| Crystal | Symmetry | System | Method | Result |
|---|---|---|---|---|
| V$_{12}$O$_{29}$ | P$\bar{1}$, no. 2 | - | r2SCAN+U | average net Bader charge per V atom 2.30 e; average net Bader charge per O atom -0.95 e |
| Ga2Al2TeSe5 | P1 | - | PET-MAD-S 1.6+D3(BJ) (machine-learned potential) | polycrystalline transverse sound velocity 2.186 km s⁻¹; Debye characteristic temperature from elastic data 243.2 K |
| CuMgSbSe$_{3}$ | P2$_{1}$/m, no. 11 | - | r²SCAN | ε$_{1}$ at 633 nm 17; imaginary part of the dielectric function at 633 nm 3.9 |
| SnGe$_{2}$Se$_{2}$S | Cmc2$_{1}$, no. 36 | - | r2SCAN+rVV10 | energy above the convex hull 173 meV/atom; E$_{coh}$ 3.51 eV atom⁻¹; crystallographic density D$_{x}$ 3.94 g cm⁻³; ΔE$_{f}$ with SOC -0.163 eV atom⁻¹ |
| Ag2CdSnSe2Te2 | Aem2 | - | r²SCAN | electronic density of states near the Fermi level (within about 0.4 eV) 0.259 states/eV per atom; E − E(Fmm2 ordering) 63.18 meV/atom |
| PbGaO(BO3) | Pnma | - | r²SCAN | ΔE$_{f}$ -2.09 eV atom⁻¹ |
| Ni$_{3}$In | Pm$\bar{3}$m, no. 221 | [001] axis strained uniaxially by -2.4% | LDA | net magnetization 0.16 μB per atom |
| Y$_{4}$C$_{7}$ | P2$_{1}$/c, no. 14 | - | r2SCAN shifted to the HSE06 gap | zero-frequency electronic refractive index 3.33; optical dielectric constant 11.1; n at 589 nm 3.66; static electronic birefringence 0.780; birefringence (λ = 589 nm) 0.115; direct absorption edge (α = 1 μm⁻¹) 1.36 eV |
| Ba$_{3}$CrN$_{3}$(10$\bar{1}$0) | P6$_{3}$/m, no. 176 | Ba termination above N | r²SCAN | azimuthally averaged tensile surface stress 0.9 N/m |
| ordered Mg$_{0.75}$Zn$_{0.25}$O | Pmmm, no. 47 | [010] axis strained uniaxially by -2% | LDA | energy difference ΔE with respect to the unstrained lattice 3.316 meV/atom; uniaxial stress (tension positive) -5.806 GPa |
| CsTl$_{2}$HCl$_{4}$ | Fmm2, no. 42 | - | r2SCAN shifted to the HSE06 gap + SOC | n (E ∥ a, λ = 589 nm) 2.19; b-axis refractive index at 589 nm 1.90; RI at 589 nm (along c) 2.02 |
| SrMnO$_{2}$ | Cmc2$_{1}$, no. 36 | - | r²SCAN | ΔE$_{f}$ -2.39 eV atom⁻¹ |